Q: What does MS2 give for the Sr-Ag compound SrAg₅ (F4̄3m, no. 216)?
A: The density of states within about 0.2 eV of the Fermi level is 0.466 states/eV per atom.

Task: estimate the DFT-PBEsol result for AgGeNO (Pmmn, no. 59).
Answer: density of states within about 0.2 eV of the Fermi level 0.165 states/eV per atom, shear modulus (Hill average) 49.86 GPa, Young's modulus (Hill average) 131.7 GPa, Poisson's ratio (Hill average) 0.321, longitudinal speed of sound in a polycrystal 5.017 km/s and transverse speed of sound in a polycrystal 2.577 km/s

Q: What does vdW-DF-cx give for AlB2-type ZrB₂ (biaxially strained by +1% in the (101̄0) plane)?
A: The density of states within about 0.2 eV of the Fermi level is 0.103 states/eV per atom, the energy relative to the unstrained cell is 3.659 meV/atom and the mean in-plane stress, positive in tension is 5.821 GPa.

Q: What does DFT-HSE06 give for the Sr-Pt-Cu-Ga compound SrPtCuGa₂ (P4/nmm, no. 129) (biaxially strained by +1.5% in the (001) plane) (remark: doubtful)?
A: The density of states within about 0.2 eV of the Fermi level is 0.378 states/eV per atom.

Task: estimate the DFT-PBEsol result for the (10-11) surface of Y3Pd3Ag2 (P63/mcm) (11.0 Å film).
Answer: density of states within about 0.2 eV of the Fermi level 0.616 states/eV per atom

Q: What does DFT-r2SCAN give for the (11-20) surface of CoCu2 (P-6m2) (7.4 Å film)?
A: The density of states within about 0.2 eV of the Fermi level is 0.472 states/eV per atom and the largest spin moment on one atom is 2.065 μB.

Task: estimate the DFT-HSE06 result for the (110) surface plane of hafnium selenide (Hf₃Se₄) (C2/m, no. 12) (13.7 Å slab).
Answer: density of states within about 0.2 eV of the Fermi level 0.325 states/eV per atom

Q: What does DFT-r2SCAN give for the Ag-Ir compound Ag₂Ir₅ (I4/mmm, no. 139)?
A: The density of states within about 0.2 eV of the Fermi level is 0.746 states/eV per atom.

Q: What does HISS give for the V-Mo compound V₅Mo (P3̄m1, no. 164) (biaxially strained by +2.4% in the (0001) plane, cell otherwise fixed) (remark: doubtful: it relaxed to a cell whose proportions differ from the given one's by over 8%)?
A: The density of states within about 0.2 eV of the Fermi level is 0.919 states/eV per atom, the energy relative to the unstrained cell is 19.53 meV/atom and the mean in-plane stress, positive in tension is 9.624 GPa.

Q: What does WC give for L10 AuCu (P4/mmm, no. 123) (+1.6% [110] uniaxial strain, lateral dimensions fixed)?
A: The density of states within about 0.2 eV of the Fermi level is 0.308 states/eV per atom, the energy relative to the unstrained cell is 1.637 meV/atom and the uniaxial stress, positive in tension is 3.263 GPa.

Q: What does WC give for the Hf-Cr-Pt compound HfCrPt₄ (Pmmm, no. 47) (cell parameters taken from HfMoPt₄)?
A: The density of states within about 0.2 eV of the Fermi level is 0.740 states/eV per atom, the spin polarisation near the Fermi level is 24.34 % and the largest spin moment on one atom is 2.119 μB.

Task: estimate the DFT-HSE06 result for the Pt-Ag compound Pt₃Ag (Pmm2, no. 25).
Answer: density of states within about 0.2 eV of the Fermi level 0.746 states/eV per atom and mean Fermi velocity 4.439 10⁵ m/s

Task: estimate the AM05 result for the Y-Ta-Pb compound YTaPb (P4/nmm, no. 129) (cell parameters taken from YTaGe).
Answer: density of states within about 0.2 eV of the Fermi level 0.826 states/eV per atom

Task: estimate the optPBE-vdW result for a (101) thin film of iron nitride (Fe₈N) (thickness ~8 Å, Mn replacing the outermost Fe atoms).
Answer: density of states within about 0.2 eV of the Fermi level 0.929 states/eV per atom, spin polarisation near the Fermi level -13.09 % and largest spin moment on one atom 2.982 μB

Task: estimate the DFT-r2SCAN result for the (0001) surface plane of Ti-Mo compound Ti₃Mo₂ (R3̄m, no. 166) (18.3 Å slab).
Answer: density of states within about 0.2 eV of the Fermi level 1.143 states/eV per atom

Task: estimate the vdW-DF3-opt1 result for the (100) surface plane of RhGeO₄ (Cmmm, no. 65) (12.6 Å slab).
Answer: density of states within about 0.2 eV of the Fermi level 0.549 states/eV per atom

Q: What does LDA (VWN) give for Ru5Ge2Si3 (P2/m) (on the lattice of Co5Ge2Si3)?
A: The density of states within about 0.2 eV of the Fermi level is 0.223 states/eV per atom.

Task: estimate the AM05 result for the Mo-Co-Ag compound Mo₂Co₃Ag (P6̄m2, no. 187).
Answer: density of states within about 0.2 eV of the Fermi level 1.051 states/eV per atom, spin polarisation near the Fermi level -8.55 % and largest spin moment on one atom 0.910 μB

Q: What does DFT-HSE06 give for hafnium titanium nickel silicide (Hf₂TiNiSi₄) (Pmm2, no. 25)?
A: The density of states within about 0.2 eV of the Fermi level is 0.293 states/eV per atom.

Q: What does DFT-PBEsol give for uranium rhenium boride (UReB₃) (P6₃/mmc, no. 194) (+2.4% [112̄0] uniaxial strain, lateral dimensions fixed)?
A: The density of states within about 0.2 eV of the Fermi level is 0.745 states/eV per atom, the energy relative to the unstrained cell is 11.36 meV/atom and the uniaxial stress, positive in tension is 13.03 GPa.

Q: What does DFT (LDA) give for the (101) surface plane of Sr-Ni-Ga compound SrNi₂Ga₂ (I4/mmm, no. 139) (11.5 Å slab)?
A: The density of states within about 0.2 eV of the Fermi level is 0.573 states/eV per atom.

Task: estimate the DFT-r2SCAN result for zirconium ruthenium silicide (Zr₂RuSi₂) (Immm, no. 71).
Answer: density of states within about 0.2 eV of the Fermi level 0.517 states/eV per atom

Q: What does PBEsol+D3(BJ) give for barium aluminum hydride (BaAl₂H₂) (P3̄m1, no. 164)?
A: The density of states within about 0.2 eV of the Fermi level is 0.056 states/eV per atom.

Task: estimate the DFT-PBEsol result for the (100) surface plane of Mg-Au-Ag compound Mg₂Au₂Ag₃ (C2/m, no. 12) (13.2 Å slab).
Answer: density of states within about 0.2 eV of the Fermi level 0.273 states/eV per atom

Q: What does DFT-PBEsol give for the Cu-Sn compound Cu₇Sn₃ (C2/m, no. 12) (uniaxially strained by +1.5% along [001])?
A: The density of states within about 0.2 eV of the Fermi level is 0.306 states/eV per atom.

Task: estimate the DFT (LDA) result for the Zr-Au compound Zr₃Au (P4/mmm, no. 123).
Answer: density of states within about 0.2 eV of the Fermi level 0.695 states/eV per atom and mean Fermi velocity 3.161 10⁵ m/s

Q: What does rev-vdW-DF2 give for yttrium scandium gold germanide (YScAu₂Ge₂) (P3m1, no. 156) (biaxially strained by -0.8% in the (0001) plane) (remark: doubtful: the average over energy may be far from the value at the Fermi level itself, and can even change the other way)?
A: The density of states within about 0.2 eV of the Fermi level is 0.325 states/eV per atom.

Q: What does DFT-HSE06 give for the Sc-Zr-Zn compound ScZr₂Zn₃ (P4/mmm, no. 123)?
A: The density of states within about 0.2 eV of the Fermi level is 0.519 states/eV per atom.

Q: What does DFT-HSE06 give for CaGe₂P₂ (R3̄m, no. 166)?
A: The density of states within about 0.2 eV of the Fermi level is 0.049 states/eV per atom.

Task: estimate the DFT-PBEsol result for the Ta-Ru-Al compound TaRuAl (Imma, no. 74).
Answer: density of states within about 0.2 eV of the Fermi level 1.079 states/eV per atom, shear modulus (Hill average) 86.25 GPa, Young's modulus (Hill average) 229.3 GPa, Poisson's ratio (Hill average) 0.329, longitudinal speed of sound in a polycrystal 5.452 km/s and transverse speed of sound in a polycrystal 2.751 km/s

Q: What does DFT-r2SCAN give for WMo3Ru4 (P-6m2)?
A: The density of states within about 0.2 eV of the Fermi level is 0.829 states/eV per atom.

Task: estimate the vdW-DF3-opt2 result for TaW5 (C2/m).
Answer: density of states within about 0.2 eV of the Fermi level 0.391 states/eV per atom